DFT results

We ran r2SCAN+rVV10 on Tl2NiSiS4 (I4/mcm) and found that its largest principal effective mass of holes is 1.63 m_0, its vertical energy spacing from the valence band edge to the next band below is 0.29 eV, its heavier-carrier mean m* is 0.73 m_0 and its contrast between the preferred directions of electrons and holes is 26.5. We ran DFT-r2SCAN on Ba2GaSbO6 (Fm-3m) and found that its largest principal effective mass of holes is 1.90 m_0, its vertical energy spacing from the valence band edge to the next band below is 0.00 eV, its min[E_CB2(k) − E_CB1(k)] for k near the CBM is 4.57 eV, its closest approach in energy of the top valence band to the next lower band around the VBM is 0.00 eV, its abs(Ec↑ − Ec↓) is 0.00 eV and its depth of the highest opposite-spin valence state below the valence band maximum is 0.00 eV. When BaMgSi (Pnma) is calculated with r2SCAN+rVV10, the largest principal effective mass of holes is 0.45 m_0, the vertical energy spacing from the valence band edge to the next band below is 0.16 eV, the smallest splitting between the lowest and next conduction bands near the conduction band minimum is 0.28 eV, the closest approach in energy of the top valence band to the next lower band around the VBM is 0.00 eV, the heavier-carrier mean m* is 0.58 m_0 and the contrast between the preferred directions of electrons and holes is 1.9. When CrSeS (C2/m) is calculated with r2SCAN+rVV10, the largest principal effective mass of holes is 2.49 m_0, the vertical energy spacing from the valence band edge to the next band below is 0.90 eV, the smallest splitting between the lowest and next conduction bands near the conduction band minimum is 0.32 eV and the closest approach in energy of the top valence band to the next lower band around the VBM is 0.17 eV. When CaMn2Sb2 (P-3m1) is calculated with DFT-r2SCAN, the largest principal effective mass of holes is 1.21 m_0, the vertical energy spacing from the valence band edge to the next band below is 0.00 eV, the smallest splitting between the lowest and next conduction bands near the conduction band minimum is 0.62 eV and the closest approach in energy of the top valence band to the next lower band around the VBM is 0.00 eV. We ran r2SCAN+rVV10 on α-MnSe (Fm-3m) and found that its largest principal effective mass of holes is 0.36 m_0, its vertical energy spacing from the valence band edge to the next band below is 0.00 eV, its smallest splitting between the lowest and next conduction bands near the conduction band minimum is 0.41 eV and its closest approach in energy of the top valence band to the next lower band around the VBM is 0.00 eV. When TlI-type SnS is calculated with DFT-r2SCAN, the largest principal effective mass of holes is 0.60 m_0, the vertical energy spacing from the valence band edge to the next band below is 1.59 eV, the smallest splitting between the lowest and next conduction bands near the conduction band minimum is 2.62 eV, the closest approach in energy of the top valence band to the next lower band around the VBM is 1.28 eV and the mean in-plane me* (r²SCAN) is 0.82 m_0. When SnS (orthorhombic, Pnma) is measured, the hole mass is 0.95 m_e (density-of-states). When TlBiS2 (R-3m) is calculated with DFT-r2SCAN, the largest principal effective mass of holes is 0.41 m_0, the vertical energy spacing from the valence band edge to the next band below is 1.65 eV, the smallest splitting between the lowest and next conduction bands near the conduction band minimum is 1.35 eV, the closest approach in energy of the top valence band to the next lower band around the VBM is 1.54 eV, the abs(Ec↑ − Ec↓) is 0.00 eV and the depth of the highest opposite-spin valence state below the valence band maximum is 0.00 eV. We ran r2SCAN+rVV10 on Zr3Rh2IrBi3 (P3m1) and found that its largest principal effective mass of holes is 0.59 m_0, its vertical energy spacing from the valence band edge to the next band below is 0.01 eV, its smallest splitting between the lowest and next conduction bands near the conduction band minimum is 0.58 eV, its closest approach in energy of the top valence band to the next lower band around the VBM is 0.00 eV and its heavier-carrier mean m* is 0.55 m_0. We ran DFT-r2SCAN on BaO (Cmcm) and found that its largest principal effective mass of holes is 2.60 m_0, its vertical energy spacing from the valence band edge to the next band below is 0.26 eV, its smallest splitting between the lowest and next conduction bands near the conduction band minimum is 0.59 eV, its closest approach in energy of the top valence band to the next lower band around the VBM is 0.14 eV, its abs(Ec↑ − Ec↓) is 0.00 eV and its depth of the highest opposite-spin valence state below the valence band maximum is 0.00 eV. When BaMg4Sb2Te2 (R-3m) is calculated with DFT-r2SCAN, the largest principal effective mass of holes is 1.64 m_0, the density of states effective mass of holes mdh is 1.58 m_0, the vertical energy spacing from the valence band edge to the next band below is 0.02 eV and the closest approach in energy of the top valence band to the next lower band around the VBM is 0.00 eV. We ran r2SCAN+rVV10 on α-MnTe and found that its largest principal effective mass of holes is 0.64 m_0, its vertical energy spacing from the valence band edge to the next band below is 0.00 eV, its smallest splitting between the lowest and next conduction bands near the conduction band minimum is 0.83 eV and its closest approach in energy of the top valence band to the next lower band around the VBM is 0.00 eV. Experimentally, it has a hole mass of 0.47 m_e (hexagonal, 5e+19 carriers per cm³, 77 to 240 K, p-type, from thermopower).